When InAs(110) (F-43m) grown on CaF2(110) (Fm-3m) is calculated with r2SCAN+rVV10, the ideal work of separation is 0.30 J/m², the shortest nearest-neighbor distance across the interface is 2.13 Å and the interfacial dipole is 2.26 eV.
We ran r2SCAN+rVV10 on MgAl2Se4(0001) (R-3m) grown on YSF(0001) (P63/mmc) and found that its ideal work of separation is 0.38 J/m², its shortest nearest-neighbor distance across the interface is 3.00 Å and its interfacial dipole is -0.53 eV.
When RbBr(100) (Fm-3m) grown on ZnP2(001) (P43212) is calculated with r2SCAN+rVV10, the ideal work of separation is 0.409 J/m², the shortest nearest-neighbor distance across the interface is 2.80 Å and the interfacial dipole is -2.19 eV.
We ran r2SCAN+rVV10 on LaCu2(10-11) (P6/mmm) grown on AlInN2(010) (Pmc21) [wurtzite (10-10)], coincidence cell 3 (remark: this method failed a lab check: work of separation) and found that its ideal work of separation is 2.86 J/m².
We ran r2SCAN+rVV10 on Fm-3m Rh(111) on Pm-3m PrHg(111) and found that its ideal work of separation is 3.36 J/m², its shortest nearest-neighbor distance across the interface is 2.71 Å and its work function of Rh minus that of PrHg is 2.56 eV.
We ran r2SCAN+rVV10 on ZrO2(110) (Fm-3m) grown on Ag3PO4(110) (P-43n) and found that its ideal work of separation is 1.69 J/m², its shortest nearest-neighbor distance across the interface is 2.18 Å and its interfacial dipole is -0.446 eV.
We ran r2SCAN+rVV10 on Cmcm NbB(010) on R-3m YOF(0001) (remark: this method failed a lab check: work of separation) and found that its ideal work of separation is 1.09 J/m².
We ran r2SCAN+rVV10 on R-3m CuAlO2(01-12) on Imma Zn2SnO4(010) [spinel (110)] and found that its ideal work of separation is 1.38 J/m², its shortest nearest-neighbor distance across the interface is 1.85 Å and its interfacial dipole is -0.132 eV.
When the Pb-terminated PbTiO3(100)/Pt(001) interface is calculated with r2SCAN+rVV10 (remark: this method failed a lab check: a work of adhesion's change between two substrates), the ideal work of separation is 1.38 J/m², the interfacial work of adhesion (bounded above by 2γ of the metal) is 1.38 J/m² and the Young's contact angle is 117 degrees.
We ran r2SCAN+rVV10 on TaIr3(100) (Pm-3m) grown on NiTe2(0001) (P-3m1) and found that its ideal work of separation is 2.68 J/m², its shortest nearest-neighbor distance across the interface is 2.54 Å and its work function of TaIr3 minus that of NiTe2 is 0.423 eV.
We ran r2SCAN+rVV10 on SiSe2(010) (Ibam) grown on Sr3SiO5(101) (P4/ncc) and found that its ideal work of separation is 0.36 J/m², its shortest nearest-neighbor distance across the interface is 2.25 Å and its interfacial dipole is 0.44 eV.
We ran r2SCAN+rVV10 on Pm-3m ScAl3(110) on Im-3m Nb(110) and found that its ideal work of separation is 3.28 J/m², its shortest nearest-neighbor distance across the interface is 2.61 Å and its work function of ScAl3 minus that of Nb is -0.601 eV.
When P213 CoSi(111) on Pn-3m Cu2O(111) is calculated with r2SCAN+rVV10 (remark: this method failed a lab check: work of separation), the ideal work of separation is 2.57 J/m².
We ran r2SCAN+rVV10 on SrCaSi(101) (Pnma) grown on Zr3GeO8(101) (I-42m) and found that its ideal work of separation is 2.20 J/m², its shortest nearest-neighbor distance across the interface is 2.27 Å and its interfacial dipole is -0.43 eV.
We ran r2SCAN+rVV10 on TaMoN(001) (P4/nmm) grown on ScNbO4(010) (P2/c), coincidence cell 2 (remark: this method failed a lab check: work of separation) and found that its ideal work of separation is 1.61 J/m².
When Ca(110) (Fm-3m) grown on Ti2O3(01-12) (R-3c), coincidence cell 2 is calculated with r2SCAN+rVV10, the ideal work of separation is 1.56 J/m², the shortest nearest-neighbor distance across the interface is 2.19 Å and the work function of Ca minus that of Ti2O3 is 0.0354 eV.
When the TiN(001)/Cu(111) interface is calculated with r2SCAN+rVV10, the ideal work of separation is 1.94 J/m², the interfacial work of adhesion (bounded above by 2γ of the metal) is 1.94 J/m², the Young's contact angle is 87 degrees and the interfacial separation is 2.32 Å.
When the Ta2C(0001)/Fe(110) interface is calculated with r2SCAN+rVV10, the ideal work of separation is 5.42 J/m², the interfacial work of adhesion (bounded above by 2γ of the metal) is 5.42 J/m², the Young's contact angle is 24.6 degrees and the interfacial separation is 2.23 Å.
We ran r2SCAN+rVV10 on BaMoO3(100) (Pm-3m) grown on LiO(10-12) (P63/mmc) (remark: this method failed a lab check: work of separation) and found that its ideal work of separation is 3.52 J/m².
We ran r2SCAN+rVV10 on F-43m TiCoSb(110) on P42/mnm TiO2(110) and found that its ideal work of separation is 1.14 J/m², its shortest nearest-neighbor distance across the interface is 1.97 Å and its interfacial dipole is -0.830 eV.
When the MgO(110)/Cu(001) interface is calculated with r2SCAN+rVV10 (remark: this method failed a lab check: a work of adhesion's change between two substrates), the ideal work of separation is 1.83 J/m², the interfacial work of adhesion (bounded above by 2γ of the metal) is 1.83 J/m² and the Young's contact angle is 95.4 degrees. As measured, Cu on MgO has a work of adhesion of 1.92 J/m² ((100) face, 298 K, solid 7 ML Cu film, roughness factor taken as 1.14, adsorption calorimetry).
When F-43m GaAs(100) on I-42m Cu2CdGeSe4(001) is calculated with r2SCAN+rVV10, the ideal work of separation is 1.21 J/m², the shortest nearest-neighbor distance across the interface is 2.34 Å and the interfacial dipole is 0.59 eV.
We ran r2SCAN+rVV10 on CaS(100) (Fm-3m) grown on Ca3WO6(001) (P21/c) and found that its ideal work of separation is 1.56 J/m², its shortest nearest-neighbor distance across the interface is 2.24 Å and its interfacial dipole is 1.34 eV.
We ran r2SCAN+rVV10 on Cu3TaSe4(110) (P-43m) grown on CdS(110) (F-43m) and found that its ideal work of separation is 0.689 J/m² and its shortest nearest-neighbor distance across the interface is 2.19 Å.